Computed values

- RbLi(BH4)2 (Cmc21, No. 36), p-type conduction: HSE06+SOC (remark: The holes are so heavy that they may hop rather than move in bands, which the calculation assumes) Seebeck coefficient α for a doping density of 1e+18/cm³ at 600 K 875 μV/K, Seebeck coefficient α for a doping density of 1e+19/cm³ at 600 K 676 μV/K, Seebeck coefficient α for a doping density of 1e+20/cm³ at 600 K 478 μV/K, Seebeck coefficient α for a doping density of 1e+21/cm³ at 600 K 279 μV/K
- tetragonal BiCu$_{2}$AlSe$_{4}$ (I$\bar{4}$2m, no. 121), electrons as charge carriers: HSE06+SOC Seebeck coefficient α for a doping density of 1e+18/cm³ at 600 K 60 μV/K, Seebeck coefficient α for a doping density of 1e+19/cm³ at 600 K -275 μV/K, Seebeck coefficient α for a doping density of 1e+20/cm³ at 600 K -177 μV/K, Seebeck coefficient α for a doping density of 1e+21/cm³ at 600 K -56 μV/K
- triclinic Bi$_{3}$TaO$_{7}$ (P$\bar{1}$, no. 2), electrons as charge carriers: HSE06+SOC Seebeck coefficient α for a doping density of 1e+18/cm³ at 600 K -739 μV/K, Seebeck coefficient α for a doping density of 1e+19/cm³ at 600 K -541 μV/K, Seebeck coefficient α for a doping density of 1e+20/cm³ at 600 K -342 μV/K, Seebeck coefficient α for a doping density of 1e+21/cm³ at 600 K -138 μV/K
- glaserite-type K$_{3}$ScV$_{2}$O$_{8}$, hole carriers: r2SCAN+SOC Seebeck coefficient α for a doping density of 1e+18/cm³ at 600 K 819 μV/K, Seebeck coefficient α for a doping density of 1e+19/cm³ at 600 K 620 μV/K, Seebeck coefficient α for a doping density of 1e+20/cm³ at 600 K 422 μV/K, Seebeck coefficient α for a doping density of 1e+21/cm³ at 600 K 224 μV/K
- rhombohedral YInSe$_{2}$ (R$\bar{3}$m, no. 166), hole carriers: HSE06+SOC Seebeck coefficient α for a doping density of 1e+18/cm³ at 600 K 402 μV/K, Seebeck coefficient α for a doping density of 1e+19/cm³ at 600 K 213 μV/K, Seebeck coefficient α for a doping density of 1e+20/cm³ at 600 K 73 μV/K
- cubic Ni$_{3}$Ga$_{7}$ (Im$\bar{3}$m, no. 229), electrons as charge carriers: r2SCAN+SOC (remark: The undoped crystal's own electrons and holes change the coefficient by 10 μV/K or more up to 10²¹ per cm³ at 300 K, up to 10²¹ at 600 K and up to 10²¹ at 900 K, and the second set's often at heavier doping and lower temperature too. Those values hang on the overlap, and on giving electrons and holes the same relaxation time. HSE06 gives these bands no gap) Seebeck coefficient α for a doping density of 1e+18/cm³ at 600 K -7 μV/K, Seebeck coefficient α for a doping density of 1e+19/cm³ at 600 K -7 μV/K, Seebeck coefficient α for a doping density of 1e+20/cm³ at 600 K -7 μV/K, Seebeck coefficient α for a doping density of 1e+21/cm³ at 600 K -5 μV/K
- BaAl2Te4 (Cccm), holes: r2SCAN+SOC Seebeck coefficient α for a doping density of 1e+18/cm³ at 600 K 636 μV/K, Seebeck coefficient α for a doping density of 1e+19/cm³ at 600 K 438 μV/K, Seebeck coefficient α for a doping density of 1e+20/cm³ at 600 K 245 μV/K, Seebeck coefficient α for a doping density of 1e+21/cm³ at 600 K 84 μV/K
- monoclinic Ba$_{2}$Cu$_{2}$HfSe$_{5}$ (C2/m, no. 12), hole carriers: HSE06+SOC Seebeck coefficient α for a doping density of 1e+18/cm³ at 600 K 533 μV/K, Seebeck coefficient α for a doping density of 1e+19/cm³ at 600 K 348 μV/K, Seebeck coefficient α for a doping density of 1e+20/cm³ at 600 K 189 μV/K, Seebeck coefficient α for a doping density of 1e+21/cm³ at 600 K 84 μV/K
- cubic Rb$_{3}$ScF$_{6}$ (Fm$\bar{3}$m, no. 225), electrons as charge carriers: HSE06+SOC Seebeck coefficient α for a doping density of 1e+18/cm³ at 600 K -502 μV/K, Seebeck coefficient α for a doping density of 1e+19/cm³ at 600 K -306 μV/K, Seebeck coefficient α for a doping density of 1e+20/cm³ at 600 K -128 μV/K
- trigonal Pr$_{2}$O$_{2}$S (P$\bar{3}$m1, no. 164), electrons as charge carriers: HSE06 hybrid DFT Seebeck coefficient α for a doping density of 1e+18/cm³ at 600 K -587 μV/K, Seebeck coefficient α for a doping density of 1e+19/cm³ at 600 K -389 μV/K, Seebeck coefficient α for a doping density of 1e+20/cm³ at 600 K -201 μV/K, Seebeck coefficient α for a doping density of 1e+21/cm³ at 600 K -69 μV/K
- orthorhombic BaGa$_{2}$Se$_{4}$ (Cccm, no. 66), electrons as charge carriers: HSE06+SOC Seebeck coefficient α for a doping density of 1e+18/cm³ at 600 K -456 μV/K, Seebeck coefficient α for a doping density of 1e+19/cm³ at 600 K -263 μV/K, Seebeck coefficient α for a doping density of 1e+20/cm³ at 600 K -109 μV/K
- Y2OS2 (P21/c), electrons: HSE06+SOC Seebeck coefficient α for a doping density of 1e+18/cm³ at 600 K -763 μV/K, Seebeck coefficient α for a doping density of 1e+19/cm³ at 600 K -564 μV/K, Seebeck coefficient α for a doping density of 1e+20/cm³ at 600 K -367 μV/K, Seebeck coefficient α for a doping density of 1e+21/cm³ at 600 K -172 μV/K
- wurtzite BeTe (P63mc), holes: HSE06+SOC Seebeck coefficient α for a doping density of 1e+18/cm³ at 600 K 489 μV/K, Seebeck coefficient α for a doping density of 1e+19/cm³ at 600 K 298 μV/K, Seebeck coefficient α for a doping density of 1e+20/cm³ at 600 K 146 μV/K
- zavaritskite (BiOF) (P4/nmm, no. 129), hole carriers: HSE06+SOC Seebeck coefficient α for a doping density of 1e+18/cm³ at 600 K 773 μV/K, Seebeck coefficient α for a doping density of 1e+19/cm³ at 600 K 574 μV/K, Seebeck coefficient α for a doping density of 1e+20/cm³ at 600 K 377 μV/K, Seebeck coefficient α for a doping density of 1e+21/cm³ at 600 K 184 μV/K
- Bi2O2S (Pnnm), electrons: HSE06+SOC Seebeck coefficient α for a doping density of 1e+18/cm³ at 600 K -406 μV/K, Seebeck coefficient α for a doping density of 1e+19/cm³ at 600 K -216 μV/K, Seebeck coefficient α for a doping density of 1e+20/cm³ at 600 K -78 μV/K
- BaMgP2O7 (P21/c), holes: r2SCAN+SOC (remark: The holes are so heavy that they may hop rather than move in bands, which the calculation assumes) Seebeck coefficient α for a doping density of 1e+18/cm³ at 600 K 809 μV/K, Seebeck coefficient α for a doping density of 1e+19/cm³ at 600 K 611 μV/K, Seebeck coefficient α for a doping density of 1e+20/cm³ at 600 K 413 μV/K, Seebeck coefficient α for a doping density of 1e+21/cm³ at 600 K 215 μV/K
- rhombohedral TlIO$_{3}$ (R3m, no. 160), electrons as charge carriers: r2SCAN+SOC Seebeck coefficient α for a doping density of 1e+18/cm³ at 600 K -504 μV/K, Seebeck coefficient α for a doping density of 1e+19/cm³ at 600 K -308 μV/K, Seebeck coefficient α for a doping density of 1e+20/cm³ at 600 K -133 μV/K
- monoclinic InBr$_{3}$ (C2/m, no. 12), hole carriers: HSE06+SOC Seebeck coefficient α for a doping density of 1e+18/cm³ at 600 K 801 μV/K, Seebeck coefficient α for a doping density of 1e+19/cm³ at 600 K 603 μV/K, Seebeck coefficient α for a doping density of 1e+20/cm³ at 600 K 404 μV/K, Seebeck coefficient α for a doping density of 1e+21/cm³ at 600 K 207 μV/K
- tetragonal ordered SrTe$_{0.8}$S$_{0.2}$ (I4/mmm, no. 139), electrons as charge carriers: HSE06+SOC Seebeck coefficient α for a doping density of 1e+18/cm³ at 600 K -563 μV/K, Seebeck coefficient α for a doping density of 1e+19/cm³ at 600 K -367 μV/K, Seebeck coefficient α for a doping density of 1e+20/cm³ at 600 K -182 μV/K, Seebeck coefficient α for a doping density of 1e+21/cm³ at 600 K -52 μV/K
- orthorhombic MoO$_{3}$ (Pna2$_{1}$, no. 33), hole carriers: r2SCAN+SOC Seebeck coefficient α for a doping density of 1e+18/cm³ at 600 K 850 μV/K, Seebeck coefficient α for a doping density of 1e+19/cm³ at 600 K 652 μV/K, Seebeck coefficient α for a doping density of 1e+20/cm³ at 600 K 453 μV/K, Seebeck coefficient α for a doping density of 1e+21/cm³ at 600 K 254 μV/K
- hexagonal Ir$_{6}$Sn$_{5}$B$_{2}$ (P$\bar{6}$2m, no. 189), electrons as charge carriers: r2SCAN+SOC (remark: The undoped crystal's own electrons and holes change the coefficient by 10 μV/K or more up to 10²¹ per cm³ at 300 K, up to 10²¹ at 600 K and up to 10²¹ at 900 K, and the second set's often at heavier doping and lower temperature too. Those values, of which some even have their sign reversed, hang on the overlap, and on giving electrons and holes the same relaxation time. r2SCAN can close a real gap. HSE06 gives these bands no gap) Seebeck coefficient α for a doping density of 1e+18/cm³ at 600 K 1 μV/K, Seebeck coefficient α for a doping density of 1e+19/cm³ at 600 K 1 μV/K, Seebeck coefficient α for a doping density of 1e+20/cm³ at 600 K 0 μV/K, Seebeck coefficient α for a doping density of 1e+21/cm³ at 600 K 0 μV/K
- Rb2Zn3S4 (Ibam), holes: HSE06+SOC Seebeck coefficient α for a doping density of 1e+18/cm³ at 600 K 780 μV/K, Seebeck coefficient α for a doping density of 1e+19/cm³ at 600 K 582 μV/K, Seebeck coefficient α for a doping density of 1e+20/cm³ at 600 K 384 μV/K, Seebeck coefficient α for a doping density of 1e+21/cm³ at 600 K 191 μV/K
- tetragonal ZrSnO$_{4}$ (I$\bar{4}$m2, no. 119), electrons as charge carriers: HSE06+SOC Seebeck coefficient α for a doping density of 1e+18/cm³ at 600 K -491 μV/K, Seebeck coefficient α for a doping density of 1e+19/cm³ at 600 K -296 μV/K, Seebeck coefficient α for a doping density of 1e+20/cm³ at 600 K -123 μV/K
- orthorhombic IrAsS (Pca2$_{1}$, no. 29), hole carriers: HSE06+SOC Seebeck coefficient α for a doping density of 1e+18/cm³ at 600 K 730 μV/K, Seebeck coefficient α for a doping density of 1e+19/cm³ at 600 K 531 μV/K, Seebeck coefficient α for a doping density of 1e+20/cm³ at 600 K 335 μV/K, Seebeck coefficient α for a doping density of 1e+21/cm³ at 600 K 152 μV/K
- double perovskite La$_{2}$MgPtO$_{6}$, electrons as charge carriers: r2SCAN+SOC Seebeck coefficient α for a doping density of 1e+18/cm³ at 600 K -751 μV/K, Seebeck coefficient α for a doping density of 1e+19/cm³ at 600 K -552 μV/K, Seebeck coefficient α for a doping density of 1e+20/cm³ at 600 K -355 μV/K, Seebeck coefficient α for a doping density of 1e+21/cm³ at 600 K -165 μV/K
- β-quartz-type BeF$_{2}$, hole carriers: HSE06+SOC (remark: The holes are so heavy that they may hop rather than move in bands, which the calculation assumes) Seebeck coefficient α for a doping density of 1e+18/cm³ at 600 K 894 μV/K, Seebeck coefficient α for a doping density of 1e+19/cm³ at 600 K 695 μV/K, Seebeck coefficient α for a doping density of 1e+20/cm³ at 600 K 497 μV/K, Seebeck coefficient α for a doping density of 1e+21/cm³ at 600 K 298 μV/K
- cadmoselite (CdSe), electrons as charge carriers: r2SCAN+SOC Seebeck coefficient α for a doping density of 1e+18/cm³ at 600 K -298 μV/K, Seebeck coefficient α for a doping density of 1e+19/cm³ at 600 K -128 μV/K
- ilmenite NaBiO3 (R-3), electrons: HSE06+SOC Seebeck coefficient α for a doping density of 1e+18/cm³ at 600 K -466 μV/K, Seebeck coefficient α for a doping density of 1e+19/cm³ at 600 K -272 μV/K, Seebeck coefficient α for a doping density of 1e+20/cm³ at 600 K -107 μV/K
- talc (Mg$_{3}$Si$_{4}$O$_{10}$(OH)$_{2}$) (P$\bar{1}$, no. 2), electrons as charge carriers: r2SCAN+SOC Seebeck coefficient α for a doping density of 1e+18/cm³ at 600 K -492 μV/K, Seebeck coefficient α for a doping density of 1e+19/cm³ at 600 K -297 μV/K, Seebeck coefficient α for a doping density of 1e+20/cm³ at 600 K -124 μV/K
- orthorhombic La$_{2}$ScSbO$_{7}$ (Imma, no. 74), hole carriers: r2SCAN+SOC Seebeck coefficient α for a doping density of 1e+18/cm³ at 600 K 671 μV/K, Seebeck coefficient α for a doping density of 1e+19/cm³ at 600 K 473 μV/K, Seebeck coefficient α for a doping density of 1e+20/cm³ at 600 K 280 μV/K, Seebeck coefficient α for a doping density of 1e+21/cm³ at 600 K 115 μV/K
- monoclinic Cu$_{2}$HfSe$_{3}$ (C2/m, no. 12), electrons as charge carriers: r2SCAN+SOC (remark: The undoped crystal's own electrons and holes change the coefficient by 10 μV/K or more up to 10¹⁸ per cm³ at 600 K and up to 10¹⁹ at 900 K, and the second set's often at heavier doping and lower temperature too. Those values hang on the gap, and on giving electrons and holes the same relaxation time. r2SCAN usually makes a gap too narrow) Seebeck coefficient α for a doping density of 1e+18/cm³ at 600 K -585 μV/K, Seebeck coefficient α for a doping density of 1e+19/cm³ at 600 K -404 μV/K, Seebeck coefficient α for a doping density of 1e+20/cm³ at 600 K -212 μV/K, Seebeck coefficient α for a doping density of 1e+21/cm³ at 600 K -43 μV/K
- MgZrN2 (R-3m), holes: HSE06+SOC Seebeck coefficient α for a doping density of 1e+18/cm³ at 600 K 712 μV/K, Seebeck coefficient α for a doping density of 1e+19/cm³ at 600 K 514 μV/K, Seebeck coefficient α for a doping density of 1e+20/cm³ at 600 K 318 μV/K, Seebeck coefficient α for a doping density of 1e+21/cm³ at 600 K 134 μV/K